DFT results

[r2SCAN meta-GGA] monoclinic La₃Ga₄Ge₂ in No. 12: elastic constant C44 = 50.2 GPa, elastic constant C55 = 42.9 GPa, elastic constant C66 = 77.1 GPa, elastic constant C15 = -13.2 GPa, elastic constant C25 = -0.4 GPa, elastic constant C35 = -18.5 GPa
[r2SCAN meta-GGA] monoclinic Ti₄NbMn in No. 12: elastic constant C11 = 239 GPa, elastic constant C12 = 115 GPa, elastic constant C13 = 95.0 GPa, elastic constant C22 = 222 GPa, elastic constant C23 = 95.8 GPa, elastic constant C33 = 229 GPa
[r2SCAN meta-GGA] hexagonal Ti₆Si₂B in No. 189: elastic constant C11 = 314 GPa, elastic constant C12 = 80.5 GPa, elastic constant C13 = 98.3 GPa, elastic constant C33 = 242 GPa, elastic constant C44 = 127 GPa
[r2SCAN+U] triclinic MgSc₂MoO₆ in No. 1: elastic constant C44 = 85.8 GPa, elastic constant C55 = 79.2 GPa, elastic constant C66 = 75.9 GPa, elastic constant C14 = 13.4 GPa, elastic constant C15 = -7.8 GPa, elastic constant C16 = -11.0 GPa
[r2SCAN meta-GGA] triclinic Th(HSO₄)₂(SO₄) in No. 2: elastic constant C44 = 19.1 GPa, elastic constant C55 = 38.1 GPa, elastic constant C66 = 31.1 GPa, elastic constant C14 = 3.3 GPa, elastic constant C15 = 3.1 GPa, elastic constant C16 = -5.0 GPa
[r2SCAN meta-GGA] orthorhombic Zr₂GaGe₃ in No. 38: elastic constant C11 = 232 GPa, elastic constant C12 = 93.8 GPa, elastic constant C13 = 66.6 GPa, elastic constant C22 = 220 GPa, elastic constant C23 = 62.1 GPa, elastic constant C33 = 171 GPa
[r2SCAN meta-GGA] orthorhombic Sc₂TaCo₂ in No. 71: elastic constant C11 = 170 GPa, elastic constant C12 = 132 GPa, elastic constant C13 = 80.2 GPa, elastic constant C22 = 230 GPa, elastic constant C23 = 58.5 GPa, elastic constant C33 = 155 GPa
[r2SCAN meta-GGA] Ti4RhCu in P4/mmm: elastic constant C11 = 262 GPa, elastic constant C12 = 91.1 GPa, elastic constant C13 = 118 GPa, elastic constant C33 = 188 GPa, elastic constant C44 = 92.4 GPa, elastic constant C66 = 56.1 GPa
[r2SCAN meta-GGA] monoclinic zinc phosphate in No. 14: elastic constant C46 = -2.9 GPa
[r2SCAN meta-GGA] trigonal Ba₃Ge₆O₉N₄ in No. 143: elastic constant C11 = 154 GPa, elastic constant C12 = 51.3 GPa, elastic constant C13 = 48.0 GPa, elastic constant C33 = 95.6 GPa, elastic constant C44 = 39.5 GPa, elastic constant C14 = 5.7 GPa
[r2SCAN meta-GGA] Y6SbAs2P3 in C2/m: elastic constant C44 = 79.0 GPa, elastic constant C55 = 49.2 GPa, elastic constant C66 = 45.9 GPa, elastic constant C15 = 14.7 GPa, elastic constant C25 = -8.2 GPa, elastic constant C35 = -7.5 GPa
[r2SCAN meta-GGA] AgZn6Al5 in C2/m: elastic constant C44 = 29.4 GPa, elastic constant C55 = 40.4 GPa, elastic constant C66 = 50.9 GPa, elastic constant C15 = -11.8 GPa, elastic constant C25 = -12.3 GPa, elastic constant C35 = 21.7 GPa
[r2SCAN+U] pyrochlore Hg₂Mn₂SF₆: elastic constant C11 = 124 GPa, elastic constant C12 = 72.1 GPa, elastic constant C44 = 23.2 GPa
[r2SCAN meta-GGA] alunite (KAl₃(SO₄)₂(OH)₆): elastic constant C11 = 191 GPa, elastic constant C12 = 49.4 GPa, elastic constant C13 = 25.4 GPa, elastic constant C33 = 69.7 GPa, elastic constant C44 = 44.2 GPa, elastic constant C14 = 4.5 GPa
[r2SCAN meta-GGA] monoclinic Ba₂Ti₄O₉F₂ in No. 12: elastic constant C44 = 98.1 GPa, elastic constant C55 = 56.9 GPa, elastic constant C66 = 76.3 GPa, elastic constant C15 = 15.8 GPa, elastic constant C25 = 9.3 GPa, elastic constant C35 = -6.0 GPa
[r2SCAN meta-GGA] allabogdanite (diiron phosphide): elastic constant C44 = 110 GPa, elastic constant C55 = 112 GPa, elastic constant C66 = 104 GPa